compound & symmetry & theory & remark & result \\
\hline
Al1 Ga3 In4 N8 & Pm, No. 6 & MACE-MPA-0 (machine-learned potential) & - & conventional cell volume 218.0 Å³; number of atoms in the cell 16 \\
Pb4 S5 Sn1 & R-3m, No. 166 & PET-OMat-S (machine-learned potential) & - & unit cell volume (hexagonal axes, 30 atoms) 798.6 Å³ \\
In3 Mg1 & R-3m, No. 166 & PBE & - & unit cell volume (hexagonal axes) 304.7 Å³; number of formula units Z 3 \\
Ca1 La1 Mo1 O6 V1 & P2$_1$, No. 4 & r2SCAN & - & volume of the unit cell (20 atoms) 240.4 Å³ \\
As1 Co5 Ga1 & P4/mmm, No. 123 & r2SCAN & - & volume of the unit cell 85.03 Å³; number of atoms in the cell 7 \\
F6 Mn1 Pt1 & R-3, No. 148 & PBEsol & not the ground state & conventional cell volume (hexagonal axes, 24 atoms) 328.0 Å³ \\
Pt1 Rh2 & P-3m1, No. 164 & TM & - & volume of the unit cell (Z = 1) 42.54 Å³; volume per atom 14.18 Å³ \\
Nb3VPt8 & Immm & r2SCAN & - & volume of the conventional unit cell 381.2 Å³; number of formula units Z 2; volume per atom 15.88 Å³ \\
C5 Nb1 Zr4 & R-3m, No. 166 & r2SCAN & - & unit cell volume (hexagonal axes) 380.1 Å³; number of atoms in the cell 30; volume per atom 12.67 Å³ \\
Cr3 Cs1 O8 & Pnma, No. 62 & r²SCAN+U & - & unit cell volume (Z = 4) 742.1 Å³ \\
Ti3VSi4 & Pmmm & HSE06 & - & conventional cell volume (8 atoms) 111.4 Å³; volume per atom 13.92 Å³ \\
Au2 Mg1 & Cmcm, No. 63 & r²SCAN+rVV10 & - & unit cell volume 205.4 Å³; number of atoms in the cell 12; volume per atom 17.12 Å³ \\
S2 Se1 Sn2 Zn1 & Imm2, No. 44 & PBEsol & - & volume of the conventional unit cell (12 atoms) 314.2 Å³ \\
xenotime yttrium phosphate & - & PBEsol & - & conventional cell volume (24 atoms) 284.9 Å³ \\
Cr2 Re1 Ta4 W1 & Pmm2, No. 25 & PBEsol & - & volume of the unit cell (8 atoms) 122.8 Å³; volume per atom 15.35 Å³ \\
thortveitite-type indium germanate & C2/m, No. 12 & HSE06 & - & unit-cell volume (Z = 2) 285.1 Å³ \\
monoclinic barium magnesium disilicate & - & r2SCAN & - & unit cell volume 716.2 Å³; number of atoms in the cell 48 \\
Hg2 Mg2 S1 Se3 & P3m1, No. 156 & vdW-DF-cx & - & conventional cell volume 219.1 Å³; number of formula units Z 1 \\
Ag2 Au1 Ca3 P1 Sb2 & Amm2, No. 38 & PBEsol & - & unit cell volume (Z = 2) 401.0 Å³; volume per atom 22.28 Å³ \\
Ba1 N2 Zr1 & P4/nmm, No. 129 & HSEsol & - & cell volume V (Z = 2) 141.5 Å³ \\
MnV4O12 & C2 & r²SCAN+U & - & cell volume (Z = 2) 460.7 Å³ \\
BaCaPd & Pnma & r2SCAN & - & unit-cell volume (12 atoms) 445.0 Å³; volume per atom 37.08 Å³ \\
Cd1 Cl6 Mg2 & P-31m, No. 162 & vdW-DF-C09 & - & unit-cell volume (9 atoms) 204.2 Å³ \\
Nb1 O6 Pb2 Sn1 & P4/mmm, No. 123 & SevenNet-l3i5 (machine-learned potential) & - & volume of the unit cell (10 atoms) 140.3 Å³ \\